Computed values

compound, symmetry, system, method, result
MoS₂(0001) [P6₃/mmc]/ZnO(0001)A [P6₃mc] interface, -, -, r2SCAN+rVV10, work of separation 0.626 J/m^2; shortest nearest-neighbour distance across the interface 2.60 angstrom; dipole potential step across the interface -0.287 eV
Al in place of Ge or Si at the interface of Ge on Si(001), -, 1.69×10¹⁴ per cm², HSE06 hybrid DFT, "energy change on moving the impurity from the main interface site to a substitutional site in the silicon interior 0.66 eV; site energy when replacing a host atom in the second germanium atomic layer, with the main interface site taken as zero 0.00 eV; energy change on moving the impurity from the main interface site to a substitutional site in the germanium interior -0.10 eV"
BaRh₂P₂, I4/mmm, -, r2SCAN meta-GGA, wavelength at the reflectance minimum 560 nm; reflectivity at the dip wavelength 33 %
Pd₅Sn, C2/m, -, r2SCAN meta-GGA, formation enthalpy -0.36 eV atom⁻¹